With r²SCAN + spin-orbit coupling, we obtain for cesium hexachlorocerate(IV) [P3̄m1, No. 164] an intrinsic a-axis thermopower at 900 K of 1110 uV/K and a Seebeck coefficient along c at zero doping and T = 900 K of 1076 uV/K. Calculations on the (101̄4) facet of LaGaB₂O₆ [R3̄, No. 148] with r²SCAN yield a specific surface energy of 0.69 J m⁻². Calculations on TbAs(100) on Ag₂ZnSnS₄(001) with r²SCAN+rVV10 (remark: this method failed a lab check: work of separation) yield a work of separation per unit area of 0.750 J m⁻². Calculations on Mo₃Nb₂Ta [Amm2, No. 38] with GGA-PBEsol yield an E_form of -0.10 eV/atom. Calculations on MgSr₃Ge₂O₈ [C2/c, No. 15] with r²SCAN yield an E_hull of 1 meV/atom, a cohesive energy (E_coh) of 5.39 eV/atom and a calculated density of 4.91 g/cm3. With r²SCAN, we obtain for Y4Ir3Ge [Amm2] an incompressibility of 101 GPa. Calculations on the Nb₅Se₄(100)/BeSiN₂(010) interface with r²SCAN+rVV10 with HSE06 band edges (remark: this method failed a lab check: a barrier's change between two metals on one substrate) yield an n-type Schottky barrier height of 3.51 eV and a p-type Schottky barrier height of 2.99 eV. With PET-OMat-S (machine-learned potential), we obtain for Ru₃WN₄ [P3m1, No. 156] an elastic stiffness constant C44 of 128.7 GPa, a ν (Hill average) of 0.305, a longitudinal acoustic velocity (polycrystalline average) of 6.855 km s⁻¹, a polycrystalline transverse sound velocity of 3.632 km s⁻¹ and an elastic Debye temperature θD of 541.3 K. With r²SCAN, we obtain for Ni₅MnP [P4/mmm, No. 123] a shear modulus μ of 88 GPa and a Young's modulus E of 230 GPa. Calculations on Ba2Sr3Pd [C2/m] with HSE06 yield an average DOS within approximately ±0.4 eV of the Fermi level of 0.837 states/eV per atom. Calculations on Cu₂BaSb₂ [C2/m, No. 12] with r²SCAN yield a nearest-neighbour Cu–Sb distance of 2.62 Å and a nearest-neighbour Ba–Cu distance of 3.38 Å. With HSE06+BSE, we obtain for C4H5BrN2O [P-1] (-1% biaxial strain in the (001) plane) an Eb^exc of the direct-exciton ground state of 1.691 eV, a lowest bright exciton energy of 3.841 eV and a BSE refractive index at 589 nm of 1.823. With r²SCAN+rVV10, we obtain for the (111) facet of ZrPbO₄ [P2/c, No. 13] a specific surface energy of 1.27 J m⁻². Calculations on Al₃CuAs₂Te₂ [P4̄m2, No. 115] with GGA-PBEsol yield a me* of 0.38 mₑ. Calculations on Cr₄Ba₃Na₂F₂₀ [P2₁/c, No. 14] with r²SCAN+U yield an E_form of -3.47 eV/atom. Calculations on Zr₃HfO₈ [P1, No. 1] with r²SCAN yield an incompressibility of 210 GPa. Calculations on Ba7Al(BO3)6 [R-3] with r²SCAN yield a root-mean-square displacement of barium along the c axis at 298 K of 0.104 Å, a u_rms of Ba perpendicular to c at 298 K of 0.102 Å, a root-mean-square displacement of aluminum along the c axis at 298 K of 0.077 Å, a u_rms of Al perpendicular to c at 298 K of 0.084 Å, a root-mean-square displacement of boron along the c axis at 298 K of 0.087 Å and a u_rms of B perpendicular to c at 298 K of 0.092 Å. Calculations on Ir₂Ba₃O₉ [R3̄c, No. 167] with r²SCAN yield an average volume per atom of 14.6 Å³/atom. Calculations on CuRh₉Mn₂ [P4/mmm, No. 123] with r²SCAN yield an E_form of -0.12 eV/atom. Calculations on Au₇AgBa₂ [P4̄m2, No. 115] with r²SCAN yield a ⟨q_Bader⟩(Ba) of 1.42 e, a ⟨q_Bader⟩(Ag) of 0.06 e and a ⟨q_Bader⟩(Au) of -0.42 e. Calculations on Mg_Al in Al₂Ca₃P₄ [C2/c, No. 15] with HSE06 yield a (0/−1) thermodynamic transition level above the valence band edge of 0.02 eV and a (0/−1) thermodynamic transition level below the conduction band edge of 1.91 eV. Calculations on Sn₃Al₂Ba₃ [Cmcm, No. 63] with r²SCAN yield a computed VBM–CBM gap of 0.00 eV. With r²SCAN, we obtain for VTiNaS₄ [Cm, No. 8] an elastic stiffness C11 of 57.5 GPa, an elastic stiffness C12 of 16.3 GPa, an elastic stiffness C13 of 20.8 GPa, an elastic stiffness C22 of 125 GPa, an elastic stiffness C23 of 22.8 GPa and an elastic stiffness C33 of 113 GPa. With r²SCAN, we obtain for the (010) facet of La₂₃RuO₄₈ [Pm, No. 6] a specific surface energy of 0.95 J m⁻². Calculations on C₁₀H₁₂O₄N₂ [P1̄, No. 2] with r²SCAN + spin-orbit coupling yield a spin-splitting energy ΔE (VB) of 0.00 meV, a spin-splitting coefficient αVB of 0.00 eV Å, a conduction-electron spin splitting of 0.00 meV and a conduction-band spin-splitting coefficient α of 0.00 eV Å. With r²SCAN+rVV10 shifted to the HSE06 gap, we obtain for WMoTe3Se [P-6m2] a computed absorption threshold measured from the band-gap energy of 0.93 eV, a threshold energy for direct absorption of 10 per micrometer of 1.61 eV, a direct absorption coefficient at 589 nm of 26 per μm and an ideal PCE at 0.5 μm absorber thickness (direct transitions only) of 4.3 %. Calculations on Nb₂O₅(111) on top of TeO₂(110) with r²SCAN+rVV10 with HSE06 band edges yield a valence-band offset (Nb₂O₅ minus TeO₂) of -1.22 eV and a conduction-band offset (Nb₂O₅ minus TeO₂) of -1.24 eV. Calculations on Ti2Ag5 [I4/mmm] with r²SCAN+rVV10 yield an average DOS within approximately ±0.2 eV of the Fermi level of 0.348 states/eV per atom. With r²SCAN+rVV10, we obtain for ScPt₃(100) on KF(100) (remark: this method failed a lab check: work of separation) a work of separation per unit area of 0.528 J m⁻². With r²SCAN, we obtain for Ca7B2 [C2/m] a largest site-resolved magnetic moment of 0.04 Bohr magnetons, a saturation magnetisation μ_0M_s of 0.00 T and an absolute spin polarisation at the Fermi level of 0.00 %. With r²SCAN, we obtain for Sn-119 Moessbauer spectrometry of SnPdRhLaSb [P4/nmm, No. 129] an isomeric shift of Sn referred to CaSnO₃ or SnO₂ of 1.76 mm/s, a Sn Mössbauer ΔEQ of 1.17 mm/s, a Vzz at the Sn nucleus of -14.1 ×10²¹ V/m² and an asymmetry parameter of the electric field gradient at Sn of 0.00. Calculations on Cr(100) on SrNbO₃(010) with r²SCAN+rVV10 yield a work of separation per unit area of 3.81 J m⁻², a shortest film–substrate distance of 1.99 Å and a Φ(Cr) − Φ(SrNbO₃) of 1.84 eV.